Formula, Symmetry, System, Method, Remark, Result
Zn₃V₅O₁₅, P1̄, -, r²SCAN+U, the magnetic order is undecided, net magnetization 0.04 μ_B/atom
Ti3ZnB4, Pmmm, -, DFT-r2SCAN, -, stiffness matrix element C11 513 GPa; stiffness matrix element C12 101 GPa; stiffness matrix element C13 86.3 GPa; stiffness matrix element C22 364 GPa; stiffness matrix element C23 126 GPa; stiffness matrix element C33 328 GPa
BaInBi, P3m1, -, r²SCAN+rVV10, -, stiffness matrix element C11 60.6 GPa; stiffness matrix element C12 21.7 GPa; stiffness matrix element C13 24.3 GPa; stiffness matrix element C33 36.0 GPa; stiffness matrix element C44 26.3 GPa; stiffness matrix element C14 -15.5 GPa
interstitial H at the TiC(111)/4H-SiC(0001) interface, -, 3.05×10¹⁴ per cm², DFT-HSE06, a nearly equal site gives another shift; a lone dopant may differ; an idealized interface; the same calculation in r2SCAN failed its lab check on Si and Ge, "ΔE of the interstitial in bulk 4H-SiC, referenced to the main interface site 2.90 eV; energy of the interstitial configuration at the interface, measured from the primary interface site 0.00 eV; E_rel of an interstitial in the TiC interior vs. the main interface site 0.66 eV"
HgPtO2, R-3m, -, DFT-r2SCAN, -, shortest Pt–O bond length 2.05 Å; shortest Hg–O bond length 2.89 Å
Y₄CoPt₃, Pmm2, -, DFT-r2SCAN, -, d ln M/d ln V 1.02; B 92.6 GPa
Cd₂ZnS₃, Cmc2₁, -, r²SCAN+rVV10, -, net magnetization 0.00 μ_B/atom
C₅H₄O₂, Pna2₁, -, r²SCAN+rVV10, -, electron m* (∥ b) 1.6 mₑ; electron effective mass along the a axis 2.3 mₑ; effective mass of electrons along the crystallographic c axis 9.1 mₑ
PtNiGe2Si2, R-3m, +1.2% uniaxial strain along [0001], DFT-r2SCAN, -, lowest zone-center optical phonon frequency (negative if imaginary) 55.87 cm^-1
Na₂PtO₂(011) [Immm]/Ca₃BN₃(110) [P4/mmm] heterostructure, -, -, r²SCAN+rVV10 with HSE06 band edges, -, VBM of Na₂PtO₂ relative to Ca₃BN₃ -1.79 eV; CBM of Na₂PtO₂ relative to Ca₃BN₃ 0.11 eV
Co₂(SeO₃)F₂, Pnma, "(001) slab, outermost layer Se, subsurface 2 O (out of O₂F₂), 2 F (out of O₂F₂), O and 4 Co", r²SCAN+U, -, energy of occupied surface states above the valence band maximum 0.12 eV; isotropic surface stress f (tensile positive) 0.6 N/m
CaMgGe₂P₄, I4̄, -, DFT-HSE06, -, cell volume per atom 22.9 Å^3/atom